First-principles data

Compound  Symmetry  Method  Result
Co1 Ge3 La1  I4mm  optB88-vdW  volume of the unit cell 189.6 Å³; number of formula units Z 2
Cr4 N1  Cmmm  HSE  volume of the conventional unit cell 100.5 Å³; number of formula units Z 2; volume per atom 10.05 Å³
BiBO3  Cc  r²SCAN  unit cell volume 257.2 Å³; number of formula units Z 4
Al3 Ga2 O8  C2/m  DFT-LDA  volume of the conventional unit cell (26 atoms) 247.4 Å³